With r²SCAN, we obtain for LiCaVO4 in Cmcm (at 300 K) a lattice thermal conductivity along the a axis within a single 100 nm grain of 4.5 W/m-K, an intragrain lattice thermal conductivity along b for a grain size of 100 nm of 3.4 W/m-K and a κ_L ∥ c (within one 100 nm grain) of 4.5 W/m-K.
With r²SCAN, we obtain for double perovskite Sr2GdRuO6 (at 300 K) a lattice thermal conductivity along the a axis within a single 100 nm grain of 2.2 W/m-K, an intragrain lattice thermal conductivity along b for a grain size of 100 nm of 2.2 W/m-K and a κ_L ∥ c (within one 100 nm grain) of 2.2 W/m-K.
Calculations on La2CuP2O in C2/m (at 300 K) with r²SCAN yield a lattice thermal conductivity along the a axis within a single 100 nm grain of 2.1 W/m-K, an intragrain lattice thermal conductivity along b for a grain size of 100 nm of 5.2 W/m-K and a κ_L ∥ c (within one 100 nm grain) of 2.4 W/m-K.
Calculations on La13Gd3O24 in C2 (at 300 K) with r²SCAN yield a lattice thermal conductivity along the a axis within a single 100 nm grain of 3.3 W/m-K, an intragrain lattice thermal conductivity along b for a grain size of 100 nm of 3.5 W/m-K and a κ_L ∥ c (within one 100 nm grain) of 3.5 W/m-K.
With r2SCAN+rVV10, we obtain for SrGa2Se2S2 in Cccm (at 300 K) a lattice thermal conductivity along the a axis within a single 100 nm grain of 3.2 W/m-K, an intragrain lattice thermal conductivity along b for a grain size of 100 nm of 1.6 W/m-K and a κ_L ∥ c (within one 100 nm grain) of 1.5 W/m-K.
Calculations on CeSF in P4/nmm (at 600 K) with r²SCAN yield a lattice thermal conductivity along the a axis within a single 100 nm grain of 2.0 W/m-K, an intragrain lattice thermal conductivity along b for a grain size of 100 nm of 2.0 W/m-K and a κ_L ∥ c (within one 100 nm grain) of 1.8 W/m-K.
With r²SCAN, we obtain for CsPd2F5 in Imma (at 300 K) a lattice thermal conductivity along the a axis within a single 100 nm grain of 0.71 W/m-K, an intragrain lattice thermal conductivity along b for a grain size of 100 nm of 1.6 W/m-K and a κ_L ∥ c (within one 100 nm grain) of 1.1 W/m-K.
Calculations on Ruddlesden-Popper Sr3Fe2O6 (at 600 K) with r2SCAN+U yield a lattice thermal conductivity along the a axis within a single 100 nm grain of 2.6 W/m-K, an intragrain lattice thermal conductivity along b for a grain size of 100 nm of 2.6 W/m-K and a κ_L ∥ c (within one 100 nm grain) of 1.8 W/m-K.
Calculations on Ca2RhHfO6 in P21/c (at 600 K) with r²SCAN yield a lattice thermal conductivity along the a axis within a single 100 nm grain of 2.3 W/m-K, an intragrain lattice thermal conductivity along b for a grain size of 100 nm of 2.3 W/m-K and a κ_L ∥ c (within one 100 nm grain) of 2.4 W/m-K.
Calculations on VSiO(PO4)2 in P4/ncc (at 600 K) with r2SCAN+U yield a lattice thermal conductivity along the a axis within a single 100 nm grain of 2.1 W/m-K, an intragrain lattice thermal conductivity along b for a grain size of 100 nm of 2.1 W/m-K and a κ_L ∥ c (within one 100 nm grain) of 1.9 W/m-K.
Calculations on BaSrTi2N4 in P4mm (at 600 K) with r²SCAN yield a lattice thermal conductivity along the a axis within a single 100 nm grain of 3.7 W/m-K, an intragrain lattice thermal conductivity along b for a grain size of 100 nm of 3.7 W/m-K and a κ_L ∥ c (within one 100 nm grain) of 2.0 W/m-K.
Calculations on Ca4Ta2O9 in P-3c1 (at 300 K) with r²SCAN yield a lattice thermal conductivity along the a axis within a single 100 nm grain of 3.4 W/m-K, an intragrain lattice thermal conductivity along b for a grain size of 100 nm of 3.4 W/m-K and a κ_L ∥ c (within one 100 nm grain) of 3.2 W/m-K.